Simulation summary

CrBO4 (I-4, no. 82) / SevenNet-l3i5 (machine-learned potential) / shear modulus (Hill average) 11.52 GPa / Young's modulus (Hill average) 30.35 GPa / elastic constant C11 57.15 GPa / elastic constant C12 -7.21 GPa / elastic constant C13 22.43 GPa / elastic constant C33 85.89 GPa
VO2 (C2/m) / MACE-MPA-0 (machine-learned potential) / shear modulus (Hill average) 53.70 GPa / Young's modulus (Hill average) 143.9 GPa / Poisson's ratio (Hill average) 0.340 / longitudinal speed of sound in a polycrystal 7.276 km/s / transverse speed of sound in a polycrystal 3.583 km/s / elastic Debye temperature 539.0 K; vs measured: VO2 (phase not stated): Debye temperature = 750 K (150 to 300 K, calorimetric, heat capacity)
Al4NP2As (P3m1) / MACE-MPA-0 (machine-learned potential) / shear modulus (Hill average) 36.33 GPa / Young's modulus (Hill average) 96.52 GPa / elastic constant C11 129.8 GPa / elastic constant C12 68.62 GPa / elastic constant C13 66.13 GPa / elastic constant C33 194.7 GPa
Ba4As2BrI (R-3m, no. 166) / SevenNet-0 (machine-learned potential) / shear modulus (Hill average) 11.75 GPa / Young's modulus (Hill average) 30.22 GPa / elastic constant C11 42.61 GPa / elastic constant C12 13.98 GPa / elastic constant C13 17.08 GPa / elastic constant C33 31.34 GPa
Fe2IrRh3Pt3 (Cm, no. 8) / MACE-MPA-0 (machine-learned potential) (remark: not the ground state) / shear modulus (Hill average) 118.0 GPa / Young's modulus (Hill average) 306.4 GPa / highest zone-centre vibration of the computed cell 204.5 cm⁻¹ / energy of mixing from Fe2Ir4Pt3 and Fe2Rh4Pt3 in the C2/m structure -7.370 meV/atom / Poisson's ratio (Hill average) 0.298 / longitudinal speed of sound in a polycrystal 5.157 km/s
Ti2TaNbC4 (P4mm) / PET-MAD-S 1.6 (machine-learned potential) / shear modulus (Hill average) 176.7 GPa / Young's modulus (Hill average) 427.8 GPa / elastic constant C11 473.5 GPa / elastic constant C12 185.1 GPa / elastic constant C13 84.20 GPa / elastic constant C33 566.0 GPa
CuIrSnSe4 (Imma, no. 74) / MACE-MPA-0 (machine-learned potential) / shear modulus (Hill average) 27.06 GPa / Young's modulus (Hill average) 71.44 GPa / Poisson's ratio (Hill average) 0.320 / longitudinal speed of sound in a polycrystal 3.723 km/s / transverse speed of sound in a polycrystal 1.915 km/s / elastic Debye temperature 227.2 K
Mg2SrUO6 (R-3, no. 148) / MACE-MPA-0 (machine-learned potential) / shear modulus (Hill average) 48.45 GPa / Young's modulus (Hill average) 127.1 GPa / elastic constant C11 183.8 GPa / elastic constant C12 75.56 GPa / elastic constant C13 68.61 GPa / elastic constant C33 221.1 GPa
CrAg5 (C2/m, no. 12) / SevenNet-0 (machine-learned potential) / shear modulus (Hill average) 19.28 GPa / Young's modulus (Hill average) 53.95 GPa / highest zone-centre vibration of the computed cell 179.0 cm⁻¹ / Poisson's ratio (Hill average) 0.400 / longitudinal speed of sound in a polycrystal 3.547 km/s / transverse speed of sound in a polycrystal 1.451 km/s
ZrTiFeAl3 (R3m, no. 160) / PET-OMat-S (machine-learned potential) / shear modulus (Hill average) 69.94 GPa / Young's modulus (Hill average) 175.5 GPa / elastic constant C11 206.0 GPa / elastic constant C12 72.63 GPa / elastic constant C13 76.81 GPa / elastic constant C33 210.6 GPa
Cu2CdTiS2Se2 (Fmm2) / LDA / shear modulus (Hill average) 13.71 GPa / Young's modulus (Hill average) 39.11 GPa / Poisson's ratio (Hill average) 0.426 / longitudinal speed of sound in a polycrystal 4.544 km/s / transverse speed of sound in a polycrystal 1.630 km/s
Ti7Rh6 (R-3m, no. 166) / MACE-MPA-0 (machine-learned potential) / shear modulus (Hill average) 54.37 GPa / Young's modulus (Hill average) 147.5 GPa / elastic constant C11 266.8 GPa / elastic constant C12 100.1 GPa / elastic constant C13 136.7 GPa / elastic constant C33 259.8 GPa
CoPtNi2 (P4/mmm) / EAM (force field) / shear modulus (Hill average) 63.53 GPa / Young's modulus (Hill average) 172.7 GPa / elastic constant C11 251.6 GPa / elastic constant C12 183.5 GPa / elastic constant C13 180.4 GPa / elastic constant C33 244.3 GPa
Ga4B2As5Sb (P3m1, no. 156) / PET-MAD-S 1.6 (machine-learned potential) / shear modulus (Hill average) 53.87 GPa / Young's modulus (Hill average) 131.2 GPa / elastic constant C11 150.4 GPa / elastic constant C12 46.18 GPa / elastic constant C13 27.51 GPa / elastic constant C33 194.3 GPa
Pt3PdCoNiSi3Ge3 (Pm), 1 + 1 superlattice / MACE-MPA-0 (machine-learned potential) / shear modulus (Hill average) 49.87 GPa / Young's modulus (Hill average) 135.5 GPa / highest zone-centre vibration of the computed cell 330.8 cm⁻¹ / Poisson's ratio (Hill average) 0.358 / longitudinal speed of sound in a polycrystal 4.593 km/s / transverse speed of sound in a polycrystal 2.159 km/s
Mn2VO4 (C2/m, no. 12) / MACE-MPA-0 (machine-learned potential) (remark: not the ground state) / shear modulus (Hill average) 38.41 GPa / Young's modulus (Hill average) 106.0 GPa / Poisson's ratio (Hill average) 0.380 / longitudinal speed of sound in a polycrystal 6.974 km/s / transverse speed of sound in a polycrystal 3.065 km/s / elastic Debye temperature 437.6 K
Mg2HfZr7Zn2 (I4mm, no. 107) / PET-OMat-S (machine-learned potential) / shear modulus (Hill average) 31.53 GPa / Young's modulus (Hill average) 82.24 GPa / highest zone-centre vibration of the computed cell 218.8 cm⁻¹ / energy of mixing from MgZr4Zn and MgHf4Zn in the P4/mmm structure -2.713 meV/atom / Poisson's ratio (Hill average) 0.304 / longitudinal speed of sound in a polycrystal 4.211 km/s
TaMn2AlB4 (Pmmm, no. 47) / MACE-MPA-0 (machine-learned potential) / shear modulus (Hill average) 139.4 GPa / Young's modulus (Hill average) 345.5 GPa / Poisson's ratio (Hill average) 0.239 / longitudinal speed of sound in a polycrystal 7.088 km/s / transverse speed of sound in a polycrystal 4.149 km/s / elastic Debye temperature 652.4 K
Ti2NbRu6Al3 (P-3m1, no. 164) / PET-MAD-S 1.6 (machine-learned potential) / shear modulus (Hill average) 108.8 GPa / Young's modulus (Hill average) 276.4 GPa / elastic constant C11 342.4 GPa / elastic constant C12 126.0 GPa / elastic constant C13 135.4 GPa / elastic constant C33 330.6 GPa
CaYPTe (R3m, no. 160) / MACE-MPA-0 (machine-learned potential) / shear modulus (Hill average) 36.51 GPa / Young's modulus (Hill average) 88.86 GPa / elastic constant C11 104.6 GPa / elastic constant C12 28.70 GPa / elastic constant C13 30.42 GPa / elastic constant C33 84.54 GPa
AgGaP2Se5S (P1) / rVV10 / shear modulus (Hill average) 13.35 GPa / Young's modulus (Hill average) 34.92 GPa / highest zone-centre vibration of the computed cell 490.4 cm⁻¹ / energy of mixing from AgGaP2S6 and AgGaP2Se6 in the C2 structure 1.553 meV/atom / Poisson's ratio (Hill average) 0.308
Sn3GeS6Se2 (P3m1, no. 156) / rVV10 / shear modulus (Hill average) 18.87 GPa / Young's modulus (Hill average) 48.16 GPa / elastic constant C11 106.5 GPa / elastic constant C12 35.48 GPa / elastic constant C13 15.96 GPa
CaPbTe2 (P4/mmm, no. 123) / PET-MAD-S 1.6 (machine-learned potential) / shear modulus (Hill average) 23.09 GPa / Young's modulus (Hill average) 58.21 GPa / elastic constant C11 72.06 GPa / elastic constant C12 40.29 GPa / elastic constant C13 11.15 GPa / elastic constant C33 95.79 GPa
HfNbAsP (P-6m2, no. 187) / MACE-MPA-0 (machine-learned potential) / shear modulus (Hill average) 80.68 GPa / Young's modulus (Hill average) 204.5 GPa / elastic constant C11 208.9 GPa / elastic constant C12 82.08 GPa / elastic constant C13 126.5 GPa / elastic constant C33 262.4 GPa
MgBeGe2P4 (I-4, no. 82) / PET-OMat-S (machine-learned potential) / shear modulus (Hill average) 42.12 GPa / Young's modulus (Hill average) 105.5 GPa / elastic constant C11 109.3 GPa / elastic constant C12 51.30 GPa / elastic constant C13 51.81 GPa / elastic constant C33 112.7 GPa
Li2TeCl6 (P-31c, no. 163) / PET-OMat-S+D3(BJ) (machine-learned potential) / shear modulus (Hill average) 13.67 GPa / Young's modulus (Hill average) 34.09 GPa / highest zone-centre vibration of the computed cell 358.3 cm⁻¹ / energy relative to the P-31m order with 67% unlike pairs -0.778 meV/atom / Poisson's ratio (Hill average) 0.247
La2RhSn4 (Amm2, no. 38) / PET-MAD-S 1.6 (machine-learned potential) / shear modulus (Hill average) 27.01 GPa / Young's modulus (Hill average) 69.71 GPa / Poisson's ratio (Hill average) 0.290 / longitudinal speed of sound in a polycrystal 3.486 km/s / transverse speed of sound in a polycrystal 1.895 km/s / elastic Debye temperature 209.8 K
Cs3KAc4Cl16 (R-3m, no. 166) / PET-MAD-S 1.6 (machine-learned potential) / shear modulus (Hill average) 8.21 GPa / Young's modulus (Hill average) 22.27 GPa / highest zone-centre vibration of the computed cell 221.6 cm⁻¹ / energy of mixing from KAcCl4 and CsAcCl4 in the Fd-3m structure -0.616 meV/atom / Poisson's ratio (Hill average) 0.357 / longitudinal speed of sound in a polycrystal 3.060 km/s
Pb7SnSe8 (P4/mmm) / PBEsol / shear modulus (Hill average) 29.79 GPa / Young's modulus (Hill average) 75.50 GPa / elastic constant C11 136.8 GPa / elastic constant C12 13.57 GPa / elastic constant C13 11.73 GPa / elastic constant C33 138.8 GPa
Rb4SeTe (R-3m) / PBEsol / shear modulus (Hill average) 6.13 GPa / Young's modulus (Hill average) 16.04 GPa / elastic constant C11 21.54 GPa / elastic constant C12 9.94 GPa / elastic constant C13 10.27 GPa
CsClF6 (R-3m) / PET-MAD-S 1.6+D3(BJ) (machine-learned potential) / shear modulus (Hill average) 5.69 GPa / Young's modulus (Hill average) 15.29 GPa / elastic constant C11 25.50 GPa / elastic constant C12 9.52 GPa / elastic constant C13 13.17 GPa / elastic constant C33 23.53 GPa
alpha-magnesium sulfate / PET-OMAD-S (machine-learned potential) / shear modulus (Hill average) 51.88 GPa / Young's modulus (Hill average) 124.7 GPa / Poisson's ratio (Hill average) 0.202 / longitudinal speed of sound in a polycrystal 6.811 km/s / transverse speed of sound in a polycrystal 4.161 km/s / elastic Debye temperature 612.9 K